Calculated properties

r²SCAN run on ordered Sr0.5Ca0.5HfO3 (Imm2) (remark: signs depend on the cell's orientation) finished: NLO coefficient d33 = -1.31 pm/V, NLO coefficient d31 = 0.63 pm/V, NLO coefficient d32 = 0.41 pm/V
r²SCAN run on SrCaB5O9Cl·H2O (P1) (remark: signs depend on the cell's orientation) finished: NLO coefficient d32 = -0.39 pm/V, NLO coefficient d16 = -0.33 pm/V, NLO coefficient d23 = -0.14 pm/V, NLO coefficient d14 = 0.09 pm/V
r²SCAN run on ZnGa2Se2S2 (P1) (remark: signs depend on the cell's orientation) finished: NLO coefficient d13 = -1.21 pm/V, NLO coefficient d31 = -1.12 pm/V, NLO coefficient d16 = 1.01 pm/V, NLO coefficient d12 = 0.96 pm/V
r²SCAN run on Ba3Pb2(BO3)3Cl (C2221) (remark: signs depend on the cell's orientation) finished: NLO coefficient d14 = 0.95 pm/V
r²SCAN run on Mg4CdS5 (P3m1) (remark: signs depend on the cell's orientation) finished: NLO coefficient d22 = -1.41 pm/V, NLO coefficient d31 = 1.29 pm/V, NLO coefficient d33 = -1.00 pm/V
r²SCAN run on BaCu2SnSeS3 (P1) (remark: signs depend on the cell's orientation) finished: NLO coefficient d23 = 65.5 pm/V, NLO coefficient d22 = -51.9 pm/V, NLO coefficient d11 = 47.0 pm/V, NLO coefficient d12 = -34.7 pm/V, NLO coefficient d31 = 33.6 pm/V, NLO coefficient d14 = 9.14 pm/V
r²SCAN run on ZnHf(SO4)3 (R3c) (remark: signs depend on the cell's orientation) finished: NLO coefficient d33 = -0.91 pm/V, NLO coefficient d22 = 0.76 pm/V, NLO coefficient d31 = 0.61 pm/V
r²SCAN run on Ag3SF (R3) (remark: signs depend on the cell's orientation) finished: NLO coefficient d22 = -20.1 pm/V, NLO coefficient d11 = 19.7 pm/V, NLO coefficient d31 = -11.4 pm/V, NLO coefficient d33 = 4.10 pm/V